- AlRhRuY$_{2}$ [Imm2]: r2SCAN electric field gradient V$_{zz}$ at Rh -16.3 ×10²¹ V/m², EFG asymmetry parameter η at the Rh site 0.49, electric field gradient V$_{zz}$ at Al 4.15 ×10²¹ V/m², EFG asymmetry parameter η at the Al site 0.52, magnitude of the Al quadrupole coupling constant 14.7 MHz, Al NQR frequency ν$_{NQR}$ (highest line) 4.21 MHz
- Ag$_{3}$Rh$_{2}$Mg$_{3}$ [P$\bar{6}$2m]: r2SCAN electric field gradient V$_{zz}$ at Mg 1.77 ×10²¹ V/m², EFG asymmetry parameter η at the Mg site 0.11, magnitude of the Mg quadrupole coupling constant 8.52 MHz, Mg NQR frequency ν$_{NQR}$ (highest line) 2.55 MHz, electric field gradient V$_{zz}$ at Rh -4.47 ×10²¹ V/m², EFG asymmetry parameter η at the Rh site 0.00
- Al$_{5}$CuRhLa [Imm2]: r2SCAN electric field gradient V$_{zz}$ at Cu 1.13 ×10²¹ V/m², EFG asymmetry parameter η at the Cu site 0.81, magnitude of the Cu quadrupole coupling constant 6.02 MHz, Cu NQR frequency ν$_{NQR}$ (highest line) 3.32 MHz
- Ag$_{5}$SbS$_{6}$ [C2/m]: r2SCAN electric field gradient V$_{zz}$ at Sb 1.48 ×10²¹ V/m², EFG asymmetry parameter η at the Sb site 0.71, magnitude of the Sb quadrupole coupling constant 19.4 MHz, Sb NQR frequency ν$_{NQR}$ (highest line) 5.40 MHz